Simulation summary

[DFT-PBEsol] Sr2Pt4AgAs3 (P-4m2): cell volume V (10 atoms) = 198.0 Å³
[DFT-PBEsol] TiCo₂Al (#123): cell volume V = 47.98 Å³, number of formula units Z = 1, volume per atom = 11.99 Å³
[AM05] rocksalt sodium bromide (#225): cell volume V (Z = 4) = 215.9 Å³, volume per atom = 26.99 Å³
[PET-MAD-S 1.6 (machine-learned potential)] Ca₃WO₆ (tricalcium tungstate) (#225): cell volume V (40 atoms) = 543.9 Å³
[r2SCAN+rVV10] Cs₂BeTe₂ (#72): cell volume V (Z = 4) = 782.4 Å³
[DFT-r2SCAN] 2H-LiTaS2 (P63/mmc): cell volume V = 125.4 Å³, number of formula units Z = 2
[r2SCAN+rVV10] BaSc2Hf4Se12 (P-31m): cell volume V = 525.0 Å³, number of atoms in the cell = 19, volume per atom = 27.63 Å³
[r2SCAN+rVV10] Ba2ThP2S (P63/mmc): cell volume V (Z = 2) = 367.3 Å³, volume per atom = 30.61 Å³
[rMS-RPBEl] NbIr₂Al₃ (#123): cell volume V = 87.33 Å³, number of formula units Z = 1
[DFT (LDA)] Ag2BiF8 (C2/m): cell volume V (Z = 2) = 306.0 Å³, volume per atom = 13.91 Å³
[PET-OMat-S (machine-learned potential)] NbTiSi₄ (#38): cell volume V = 176.7 Å³, number of formula units Z = 2
[r2SCAN+rVV10] NaLaGeI₆ (#149): cell volume V (9 atoms) = 360.6 Å³